Computed values

r2SCAN gives tetragonal BPd6Sc2 in P4/mmm a nearest neighbours (Pd–B) of 2.05 Å, a nearest neighbours (Pd–Pd) of 2.79 Å and a nearest neighbours (Sc–Pd) of 2.79 Å. r2SCAN predicts that monoclinic Fe3Ni4Zr2 in C2/m has a bulk modulus of 163 GPa.